First-principles data

rhombohedral Ag1 O3 V1 in R$\bar{3}$ by r2SCAN shifted to the HSE06 gap -> refractive index at 589 nm (across c) 2.97, refractive index at 589 nm (along c) 2.70
CdInCrS4 in Imma by r2SCAN shifted to the HSE06 gap -> refractive index at 589 nm (along a) 2.82, refractive index at 589 nm (along b) 2.79, refractive index at 589 nm (along c) 2.81